Zr2CoNi6 (space group #12) was studied in DFT-r2SCAN (remark: the magnetic order is undecided), where its total spin moment equals 2.26 μB/formula unit.

CaReO3 (space group Pnma) was studied in DFT-r2SCAN, where its total spin moment equals 0.00 μB/formula unit.

copper germanium selenide (Cu2GeSe3) (space group #146) was studied in DFT-r2SCAN, where its total spin moment equals 0.00 μB/formula unit.

Nb2ReCoB3 (space group Cmcm) was studied in DFT-r2SCAN (remark: the magnetic order is undecided), where its total spin moment equals 0.00 μB/formula unit.